Computed values

| compound | symmetry | functional | remark | result |
|---|---|---|---|---|
| CsRbBrI | P4/mmm | r2SCAN+D4 | - | volume of the unit cell 201.8 Å³; number of formula units Z 1; volume per atom 50.45 Å³ |
| AlBeThSi2 | P3m1 | DFT-r2SCAN | - | volume of the conventional unit cell 98.45 Å³; number of formula units Z 1 |
| Ca2SrO3 | P-3m1 | DFT-r2SCAN | - | unit cell volume 89.22 Å³; number of formula units Z 1 |
| AlPSiSe | P3m1 | MACE-MPA-0+D3(BJ) (machine-learned potential) | - | volume of the unit cell 84.34 Å³; number of formula units Z 1 |
| AlB5N6 | P-62m | r2SCAN+D3(BJ) | - | unit cell volume (12 atoms) 113.6 Å³ |
| PtCaSiN | P4/nmm | HISS+SOC | - | conventional cell volume 125.5 Å³; number of atoms in the cell 8 |
| Ba2Sn2S5O | I4/mmm | SevenNet-l3i5 (machine-learned potential) | - | unit cell volume (20 atoms) 488.9 Å³ |
| marcasite-type OsP2 | - | revPBE+D3 | - | volume of the unit cell 85.92 Å³; number of atoms in the cell 6 |
| Co3Fe3Si2 | Pn-3m | r2SCAN+rVV10 | - | volume of the unit cell 172.3 Å³; number of formula units Z 2; volume per atom 10.77 Å³ |
| MgCo2S4 | Fd-3m | DFT-r2SCAN | - | unit cell volume 927.9 Å³; number of atoms in the cell 56 |
| TiTa2NbS8 | P2/m | rVV10 | - | unit cell volume (12 atoms) 238.3 Å³ |
| Pb8Au3AgCa4 | I-42m | PET-OMat-S (machine-learned potential) | doubtful: it relaxed to a cell whose proportions differ from the given one's by over 8% | conventional cell volume (Z = 2) 873.6 Å³ |
| Fe2RuCrP4 | Pm | DFT-PBEsol | - | volume of the unit cell (Z = 1) 93.61 Å³ |
| SnPbSTe | Amm2 | rev-vdW-DF2 | - | cell volume V 235.5 Å³; number of atoms in the cell 8 |
| NaAlSiO4 | I-4 | SCAN+rVV10 | - | unit cell volume (14 atoms) 182.7 Å³ |
| WNb2TaC4 | R3m | DFT-r2SCAN | - | volume of the unit cell (hexagonal axes) 263.6 Å³; number of atoms in the cell 24 |
| MnSrBa2S4O2 | I4/mmm | DFT-PBEsol | - | volume of the unit cell 439.1 Å³; number of formula units Z 2 |
| ZnCo2Y6 | Immm | DFT-r2SCAN | - | cell volume (36 atoms) 895.0 Å³ |
| rucklidgeite (Bi2PbTe4) | - | vdW-DF3-opt2 | - | conventional cell volume (hexagonal axes) 719.9 Å³; number of atoms in the cell 21; volume per atom 34.28 Å³ |
| CaNa2SiSe4 | I-42m | MACE-MPA-0 (machine-learned potential) | - | volume of the conventional unit cell (16 atoms) 396.9 Å³ |
| HgInF3 | Pm-3m | DFT-HSE06 | - | unit-cell volume (Z = 1) 95.16 Å³ |
| Ni2CoFe | Pmmm | EAM (force field) | - | unit cell volume (Z = 1) 44.46 Å³; volume per atom 11.11 Å³ |
| Ag3Pt4Pd | Amm2 | PET-OMAD-S (machine-learned potential) | - | unit-cell volume (16 atoms) 247.0 Å³ |
| La5As4Te | Immm | r2SCAN+rVV10 | - | volume of the unit cell (20 atoms) 605.0 Å³ |
| FeAg4Pd2Cu2 | Cm | DFT-PBEsol | - | unit-cell volume (Z = 2) 261.3 Å³; volume per atom 14.52 Å³ |
| LaYTl2TeS3 | Pm | DFT-PBEsol | - | volume of the unit cell (8 atoms) 231.4 Å³; volume per atom 28.92 Å³ |
| C6H6Se4 | P21 | HSE06+D3 | - | unit cell volume (32 atoms) 472.6 Å³ |
| GaRh2USi | P4/nmm | DFT-r2SCAN | - | unit cell volume (Z = 2) 171.0 Å³ |
| ordered Si0.5Sn0.5 | Pnnm | DFT-HSE06 | - | unit-cell volume (8 atoms) 215.2 Å³; volume per atom 26.90 Å³ |
| Mn2Se3 | C2/m | DFT-r2SCAN | - | unit cell volume 432.6 Å³; number of atoms in the cell 20; volume per atom 21.63 Å³ |
| AlBN2 | Pmn21 | DFT-r2SCAN | - | unit-cell volume (8 atoms) 64.14 Å³ |
| orthorhombic CaCl2 | Pnnm | PET-OMAD-S (machine-learned potential) | - | volume of the conventional unit cell 166.0 Å³; number of formula units Z 2 |